Simulation summary

With GGA-PBEsol, we obtain for Al2IrCu3Ta2 (space group #99) a B0 of 188 GPa.

Calculations on Sc6IrO12 (space group R-3) with r²SCAN yield a rate of change of the band gap with pressure of -1.4 meV/GPa, a calculated V(dE_g/dV) of 0.25 eV, a calculated direct-gap volume deformation potential aV of 0.21 eV, a logarithmic derivative of the magnetic moment with respect to volume of 0.09 and an inverse volume compressibility of 178 GPa.

Calculations on Mn8O10Cl3 (space group #1) with r2SCAN+U yield an E_above_hull of 0.0 meV per atom and a calculated density of 4.13 g cm⁻³.

Calculations on MgInVO4 (space group C2/m) with r2SCAN+U shifted to the HSE06 gap yield a refractive index in the long-wavelength limit of 1.92, a high-frequency dielectric constant of 3.67, a refractive index at a wavelength of 589 nm of 1.97, a long-wavelength refractive-index anisotropy of 0.091, a birefringence Δn at 589 nm of 0.136 and an Abbe number of 20.

With r²SCAN, we obtain for PdMo3N (space group #65) a B0 of 282 GPa.

With r²SCAN, we obtain for Zn2Ni2Y (space group #139) a spectral width of the hyperbolic regime of 0.00 eV and a mean imaginary dielectric constant ε₂ due to interband transitions at wavelengths of 800 to 2500 nm of 47.

With HSE, we obtain for silver substituting for zinc next to a missing sulfur atom in cubic zinc sulphide (remark: shallow levels aren't counted) a highest stable charge state q_max of 1 e and a most negative stable charge state of -1 e.

With r²SCAN, we obtain for Re on Mo's site next to a vacancy of S in 2H-MoS2 (space group P63/mmc) (remark: the donor level of Re_Mo is probably too deep) an E_bind for Re_{Mo}^{+} + v_{S}^{0} ⇌ (Re_{Mo}–v_{S})^{+} (positive means attraction) of 0.09 eV, an E_bind for Re_{Mo}^{+} + v_{S}^{-} ⇌ (Re_{Mo}–v_{S})^{0} (positive means attraction) of 0.73 eV and an E_bind for Re_{Mo}^{0} + v_{S}^{-} ⇌ (Re_{Mo}–v_{S})^{-} (positive means attraction) of 0.88 eV.

With r²SCAN, we obtain for AuCuTi (space group #107) a product of resistivity and electron mean free path along the least favourable axis of 65.9 ×10⁻¹⁶ Ω m².

Calculations on Li3CmSe3 (space group #148) with r²SCAN yield an average volume per atom of 22.9 Å³/atom.

With r2SCAN+D3(BJ)-ATM, we obtain for the (11-20) surface of calcium hafnate (space group #148) (11.0 Å film) a surface energy σ of 1.52 J m⁻².

Calculations on the (001) surface of magnesium metavanadate (space group #15) (8.1 Å film) with HSE yield a calculated band gap of 4.56 eV.

With r²SCAN, we obtain for Pt2Mn3 (space group #123) (+2% uniaxial strain along [100]) (remark: not the ground state; doubtful) an energy relative to the unstrained structure of 2.564 meV per atom and a σ_uniaxial (tensile > 0) of 2.357 GPa.

Calculations on Ag2Ni2La3Si4 (space group #71) with r²SCAN yield a N(EF) of 0.66 per eV per atom.

With r2SCAN+rVV10, we obtain for Hf5P2Te4 (space group R-3m) an ε″ (interband, 0.5 eV) of 35, an ε″ (interband, 0.75 eV) of 35, an ε″ (interband, 1 eV) of 30, an ε″ (interband, 1.25 eV) of 25, an ε″ (interband, 1.5 eV) of 21 and an ε″ (interband, 2 eV) of 15.

Calculations on C19H13N (space group #15) with r2SCAN+rVV10 yield an energy separation ΔE to the next valence band of 0.00 eV.

With r2SCAN+rVV10, we obtain for Pt(110)/trigonal La2O3(01-11) (remark: this method failed a lab check: work of separation) a work of separation W_sep of 1.59 J m⁻².

With PET-OMat-S (machine-learned potential), we obtain for Nb2TiMo2 (space group I4/mmm) a lowest zone-center optical phonon frequency (negative if imaginary) of 87.71 cm^-1.

With r²SCAN, we obtain for PdLa3Si3 (space group #12) a modulus of elasticity in shear of 39.4 GPa, a modulus of elasticity of 100 GPa, a Poisson ratio (ν) of 0.28, a calculated density of 5.89 g cm⁻³, an inverse volume compressibility of 73.7 GPa and a universal anisotropy of 0.19.

With r2SCAN + SOC, we obtain for electrons in Hg2ZnTe3 (space group Cc) (remark: The undoped crystal's own electrons and holes change the coefficient by 10 μV/K or more up to 10¹⁸ per cm³ at 600 K and up to 10¹⁹ at 900 K, and the second set's often at heavier doping and lower temperature too. Those values hang on the gap, and on giving electrons and holes the same relaxation time. r2SCAN usually makes a gap too narrow. HSE06 gives these bands a gap of 0.38 eV) a thermopower at 600 K for a doping level of 1e+18 cm⁻³ of -83 uV/K and a thermopower at 600 K for a doping level of 1e+19 cm⁻³ of -76 uV/K.

Calculations on the (110) surface of WFe2Al (space group P4/mmm) (12.1 Å film) with optB86b-vdW yield a mean density of states in a window of roughly ±0.2 eV centred on EF of 1.018 states/eV per atom.

With r²SCAN, we obtain for Ni2Ca3As4 (space group #12) a mean Bader charge on calcium atoms of 1.42 e, a mean Bader charge on nickel atoms of -0.36 e and a mean Bader charge on arsenic atoms of -0.89 e.

With r2SCAN+rVV10, we obtain for Sn2HgSe3 (space group #12) an average volume per atom of 26.5 Å³/atom.

Calculations on Ag2Si2O5 (space group #60) with r2SCAN shifted to the HSE06 gap yield an index of refraction along a at a wavelength of 589 nm of 1.77, a nb(589 nm) of 1.81 and a c-axis refractive index at 589 nm of 1.75.